First-principles data

compound; space group; functional; volume of the conventional unit cell [Å³]; number of formula units Z
Hf3Pd2NiGaAl2; Amm2, #38; r²SCAN+rVV10; 296.2; 2